DFT results

We ran r2SCAN on Ru₃ZrY₂ (Cmmm, #65) and found that its real part of the relative permittivity at 633 nm is -0.23 and its Im(ε) at 633 nm is 16.
We ran r2SCAN on GaCu₂Sc₃ (P-3m1, #164) and found that its real part of the relative permittivity at 633 nm is 1.3 and its Im(ε) at 633 nm is 13.
We ran r2SCAN on Ag₂MgSr₂ (C2/c, #15) and found that its real part of the relative permittivity at 633 nm is -12 and its Im(ε) at 633 nm is 8.0.
We ran r2SCAN on Ni₂ZrCa (P4/mmm, #123) and found that its real part of the relative permittivity at 633 nm is -2.0 and its Im(ε) at 633 nm is 16.
When PtTi₂As₂ (P6₃/mmc, #194) is calculated with r2SCAN, the real part of the relative permittivity at 633 nm is 2.3 and the Im(ε) at 633 nm is 19.
When SnScSr₂O₆ (Fm-3m, #225) is calculated with r2SCAN, the real part of the relative permittivity at 633 nm is 2.0 and the Im(ε) at 633 nm is 0.11.
When AuInGa2 (R3m) is calculated with r2SCAN, the real part of the relative permittivity at 633 nm is -27 and the Im(ε) at 633 nm is 20.
We ran r2SCAN on Cu₁₇Ca₂ (R-3m, #166) and found that its real part of the relative permittivity at 633 nm is -9.5 and its Im(ε) at 633 nm is 8.8.
We ran r2SCAN on GaNb₈ (Fmmm, #69) and found that its real part of the relative permittivity at 633 nm is -12 and its Im(ε) at 633 nm is 24.
We ran r2SCAN on GaIrRhHf (I-4m2, #119) and found that its real part of the relative permittivity at 633 nm is 13 and its Im(ε) at 633 nm is 16.
We ran r2SCAN on SnGa₂In (Cmcm, #63) and found that its real part of the relative permittivity at 633 nm is -43 and its Im(ε) at 633 nm is 30.
When Ga₄ZnAu₃Ba₂ (P-4m2, #115) is calculated with r2SCAN, the real part of the relative permittivity at 633 nm is -9.8 and the Im(ε) at 633 nm is 21.